Simulation summary

r2SCAN+rVV10 run on C15H12N4OS (space group P-1) finished: modulus of elasticity in shear = 5.8 GPa, Young modulus = 15.3 GPa, lateral contraction ratio ν = 0.32, crystallographic density Dx = 1.59 g/cm3, bulk modulus B = 13.8 GPa, universal anisotropic index = 6.7
r2SCAN meta-GGA run on monoclinic Sr₄Sn₄O₁₁ (space group Pm, monoclinic) finished: modulus of elasticity in shear = 71.8 GPa, Young modulus = 182 GPa, lateral contraction ratio ν = 0.27, crystallographic density Dx = 6.25 g/cm3, bulk modulus B = 130 GPa, universal anisotropic index = 0.08
r2SCAN meta-GGA run on rhombohedral Sc₄NiIr₂ (space group R-3m, rhombohedral) finished: modulus of elasticity in shear = 50 GPa, Young modulus = 133 GPa
r2SCAN+U run on rhombohedral NiPtO₃ (space group R-3, rhombohedral) finished: modulus of elasticity in shear = 79.2 GPa, Young modulus = 210 GPa, lateral contraction ratio ν = 0.33, crystallographic density Dx = 9.47 g/cm3, bulk modulus B = 200 GPa, universal anisotropic index = 0.43
r2SCAN meta-GGA run on tetragonal CsSn₄O₈ (space group I4/m, tetragonal) finished: modulus of elasticity in shear = 43 GPa, Young modulus = 116 GPa
r2SCAN+rVV10 run on monoclinic FePtSb₆ (space group C2/m, monoclinic) finished: modulus of elasticity in shear = 63.9 GPa, Young modulus = 158 GPa, lateral contraction ratio ν = 0.23, crystallographic density Dx = 8.36 g/cm3, bulk modulus B = 98.2 GPa, universal anisotropic index = 0.16
r2SCAN+rVV10 run on tetragonal BaMgSb₂ (space group I4/mmm, tetragonal) finished: modulus of elasticity in shear = 28 GPa, Young modulus = 68 GPa
r2SCAN meta-GGA run on rhombohedral Sc₈In₇RhF₄₈ (space group R-3, rhombohedral) finished: modulus of elasticity in shear = 24 GPa, Young modulus = 46 GPa
r2SCAN+rVV10 run on rhombohedral CaThP₂ (space group R-3m, rhombohedral) finished: modulus of elasticity in shear = 49.0 GPa, Young modulus = 121 GPa, lateral contraction ratio ν = 0.23, crystallographic density Dx = 5.45 g/cm3, bulk modulus B = 74.9 GPa, universal anisotropic index = 0.35
r2SCAN meta-GGA run on triclinic AgPdF₆ (space group P-1, triclinic) finished: modulus of elasticity in shear = 15.4 GPa, Young modulus = 40.4 GPa, lateral contraction ratio ν = 0.31, crystallographic density Dx = 5.13 g/cm3, bulk modulus B = 34.5 GPa, universal anisotropic index = 2.8
r2SCAN meta-GGA run on monoclinic Ba₃Al₂Sn₄ (space group C2/m, monoclinic) finished: modulus of elasticity in shear = 24.4 GPa, Young modulus = 60.4 GPa, lateral contraction ratio ν = 0.23, crystallographic density Dx = 5.34 g/cm3, bulk modulus B = 37.3 GPa, universal anisotropic index = 0.82
r2SCAN meta-GGA run on tetragonal V₈Ru (space group I4/mmm, tetragonal) finished: modulus of elasticity in shear = 45.2 GPa, Young modulus = 127 GPa, lateral contraction ratio ν = 0.40, crystallographic density Dx = 7.12 g/cm3, bulk modulus B = 213 GPa, universal anisotropic index = 1.5
r2SCAN meta-GGA run on Ta2Mo3 (space group P4/mmm) finished: modulus of elasticity in shear = 95.2 GPa, Young modulus = 253 GPa, lateral contraction ratio ν = 0.33, crystallographic density Dx = 13.1 g/cm3, bulk modulus B = 248 GPa, universal anisotropic index = 0.39
r2SCAN meta-GGA run on orthorhombic cesium molybdenyl iodate (CsMoO₃(IO₃)) (space group Pna2₁, orthorhombic) finished: modulus of elasticity in shear = 19.4 GPa, Young modulus = 49.0 GPa, lateral contraction ratio ν = 0.26, crystallographic density Dx = 4.85 g/cm3, bulk modulus B = 33.9 GPa, universal anisotropic index = 0.36
r2SCAN meta-GGA run on trigonal K₃InC₁₂O₁₂F₁₈ (space group P-3, trigonal) finished: modulus of elasticity in shear = 5.0 GPa, Young modulus = 12.9 GPa, lateral contraction ratio ν = 0.29, crystallographic density Dx = 2.32 g/cm3, bulk modulus B = 10.4 GPa, universal anisotropic index = 3.6
r2SCAN meta-GGA run on LaYAl2O6 (space group Imm2) finished: modulus of elasticity in shear = 122 GPa, Young modulus = 306 GPa
r2SCAN meta-GGA run on rhombohedral SrHgO₂ (space group R-3m, rhombohedral) finished: modulus of elasticity in shear = 13.8 GPa, Young modulus = 38.7 GPa, lateral contraction ratio ν = 0.40, crystallographic density Dx = 6.58 g/cm3, bulk modulus B = 56.4 GPa, universal anisotropic index = 9.7
DFT (PBEsol) run on BaAc6Sb4Te2Se (space group I4/mmm) finished: modulus of elasticity in shear = 28 GPa, Young modulus = 71 GPa
r2SCAN meta-GGA run on monoclinic BaSc₂O₄ (space group C2/c, monoclinic) finished: modulus of elasticity in shear = 66 GPa, Young modulus = 169 GPa
r2SCAN meta-GGA run on monoclinic silver(I) selenite (Ag₂SeO₃) (space group P2₁/c, monoclinic) finished: modulus of elasticity in shear = 8.4 GPa, Young modulus = 23.8 GPa, lateral contraction ratio ν = 0.41, crystallographic density Dx = 6.53 g/cm3, bulk modulus B = 44.7 GPa, universal anisotropic index = 0.95 [experiment: density 5.93 g/cm³ (298 K)]
r2SCAN+rVV10 run on monoclinic Pa₃Au₄Zn₂ (space group C2/m, monoclinic) finished: modulus of elasticity in shear = 65 GPa, Young modulus = 166 GPa
r2SCAN meta-GGA run on Cu2MgMnS4 (space group I-42m) finished: modulus of elasticity in shear = 17.9 GPa, Young modulus = 49.6 GPa, lateral contraction ratio ν = 0.38, crystallographic density Dx = 3.60 g/cm3, bulk modulus B = 70.7 GPa, universal anisotropic index = 1.4
r2SCAN+rVV10 run on hexagonal zirconium(III) iodide (ZrI₃) (space group P6₃/mcm, hexagonal) finished: modulus of elasticity in shear = 11.7 GPa, Young modulus = 28.1 GPa, lateral contraction ratio ν = 0.20, crystallographic density Dx = 5.18 g/cm3, bulk modulus B = 14.2 GPa, universal anisotropic index = 0.98 [experiment: density 5.18 g/cm³ (hexagonal)]
r2SCAN meta-GGA run on tetragonal DyFeSi (space group P4/nmm, tetragonal) finished: modulus of elasticity in shear = 49.3 GPa, Young modulus = 126 GPa, lateral contraction ratio ν = 0.28, crystallographic density Dx = 7.58 g/cm3, bulk modulus B = 94.9 GPa, universal anisotropic index = 0.69
r2SCAN+rVV10 run on triclinic C₁₈H₂₀N₄NiO₆ (space group P-1, triclinic) finished: modulus of elasticity in shear = 8.6 GPa, Young modulus = 23.2 GPa, lateral contraction ratio ν = 0.34, crystallographic density Dx = 1.73 g/cm3, bulk modulus B = 22.6 GPa, universal anisotropic index = 3.8
r2SCAN meta-GGA run on orthorhombic VNiPt₄ (space group Cmmm, orthorhombic) finished: modulus of elasticity in shear = 92.6 GPa, Young modulus = 247 GPa, lateral contraction ratio ν = 0.34, crystallographic density Dx = 17.5 g/cm3, bulk modulus B = 250 GPa, universal anisotropic index = 0.48
r2SCAN meta-GGA run on cubic Mo₆GaSi (space group Pm-3, cubic) finished: modulus of elasticity in shear = 137 GPa, Young modulus = 348 GPa, lateral contraction ratio ν = 0.27, crystallographic density Dx = 9.44 g/cm3, bulk modulus B = 254 GPa, universal anisotropic index = 0.17
r2SCAN meta-GGA run on tetragonal NdCu₄Al₈ (space group I4/mmm, tetragonal) finished: modulus of elasticity in shear = 72.5 GPa, Young modulus = 179 GPa, lateral contraction ratio ν = 0.23, crystallographic density Dx = 5.15 g/cm3, bulk modulus B = 111 GPa, universal anisotropic index = 0.02
r2SCAN meta-GGA run on monoclinic K₂Th(AsO₄)₂ (space group P2₁/c, monoclinic) finished: modulus of elasticity in shear = 30.2 GPa, Young modulus = 75.2 GPa, lateral contraction ratio ν = 0.25, crystallographic density Dx = 4.94 g/cm3, bulk modulus B = 47.9 GPa, universal anisotropic index = 0.55
r2SCAN meta-GGA run on orthorhombic Cu₃MnTe₂S₂ (space group Cmm2, orthorhombic) finished: modulus of elasticity in shear = 18.7 GPa, Young modulus = 47.8 GPa, lateral contraction ratio ν = 0.28, crystallographic density Dx = 5.26 g/cm3, bulk modulus B = 34.5 GPa, universal anisotropic index = 0.31
r2SCAN meta-GGA run on Sr5Ga3 (space group I4/mcm) finished: modulus of elasticity in shear = 12.8 GPa, Young modulus = 32.8 GPa, lateral contraction ratio ν = 0.29, crystallographic density Dx = 3.79 g/cm3, bulk modulus B = 25.6 GPa, universal anisotropic index = 1.8
r2SCAN meta-GGA run on monoclinic Y₂Co₂Zn (space group C2/c, monoclinic) finished: modulus of elasticity in shear = 29.5 GPa, Young modulus = 77.8 GPa, lateral contraction ratio ν = 0.32, crystallographic density Dx = 6.44 g/cm3, bulk modulus B = 69.4 GPa, universal anisotropic index = 0.59